First-principles data

InAuAgBa2 (space group No. 44)
functional: LDA
remark: doubtful: it includes the strain energy of another functional's geometry
energy difference ΔE with respect to the Pmmm ordered configuration: -4.084 meV/atom